When MgTi5Al2 (Cmmm) is calculated with MACE-MPA-0 (machine-learned potential), the bulk modulus B0 is 103 GPa.
We ran DFT (PBEsol) on RhCu2Zn4 (I4/mmm) and found that its bulk modulus B0 is 134 GPa.
When HfZrZn4 (Immm) is calculated with r2SCAN meta-GGA, the bulk modulus B0 is 119 GPa.
We ran r2SCAN meta-GGA on Cu3In7 (Im-3m) and found that its bulk modulus B0 is 65 GPa.
When Ba2SnAsP (P21/m) is calculated with r2SCAN+rVV10, the bulk modulus B0 is 35 GPa.
When Ti6InAl5 (Immm) is calculated with r2SCAN meta-GGA, the bulk modulus B0 is 111 GPa.
When Cu2InGa3 (P-4m2) is calculated with r2SCAN meta-GGA, the bulk modulus B0 is 84 GPa.
When Y2Cu9Zn8 (R-3m) is calculated with r2SCAN meta-GGA, the bulk modulus B0 is 116 GPa.
When LiSr4Si4N8F (P4nc) is calculated with r2SCAN meta-GGA, the bulk modulus B0 is 132 GPa.
We ran r2SCAN meta-GGA on CuMg2O3 (C2/m) and found that its bulk modulus B0 is 154 GPa.
We ran r2SCAN+rVV10 on BaSb2F12 (P-1) and found that its bulk modulus B0 is 28 GPa.
We ran r2SCAN meta-GGA on cubic perovskite BaRuO3 and found that its bulk modulus B0 is 172 GPa.
When CoPd6Zn (P4/mmm) is calculated with r2SCAN meta-GGA, the bulk modulus B0 is 173 GPa.
When Ba6Sr2Ca (P2_1/m) is calculated with r2SCAN meta-GGA, the bulk modulus B0 is 10 GPa.
When Ba2SrInO (P4/mmm) is calculated with r2SCAN+rVV10, the bulk modulus B0 is 39 GPa.
We ran r2SCAN meta-GGA on Ta2Nb3Al (Cmmm) and found that its bulk modulus B0 is 176 GPa.
When YSbS (P4/nmm) is calculated with DFT (PBEsol), the bulk modulus B0 is 81 GPa.
We ran r2SCAN meta-GGA on RhAuSn2 (P-3m1) and found that its bulk modulus B0 is 119 GPa.
We ran r2SCAN meta-GGA on ilmenite-type NaBiO3 and found that its bulk modulus B0 is 68 GPa.
We ran r2SCAN meta-GGA on FeCo3 (P4/nmm) and found that its bulk modulus B0 is 202 GPa.
We ran PBEsol+U on rock-salt SmTe (Fm-3m) (4f electrons in the valence) and found that its bulk modulus B0 is 37 GPa. Experimentally, SmTe (Fm-3m) has a bulk modulus of 40 GPa (298 K).
We ran r2SCAN meta-GGA on Zr4MoC5 (R-3m) and found that its bulk modulus B0 is 252 GPa.
When trirutile V2WO6 is calculated with r2SCAN meta-GGA, the bulk modulus B0 is 223 GPa.
We ran PET-OMat-S (machine-learned potential) on PdHgIn4 (P4/mmm) (on the lattice of PdZnIn4) and found that its bulk modulus B0 is 74 GPa.